Simulation summary

Within r²SCAN, Ca₆RhAu₂ in P-62m is found to have a mean Bader charge (Ca) of 1.25 e, a mean Bader charge (Rh) of -2.99 e and a mean Bader charge (Au) of -2.25 e.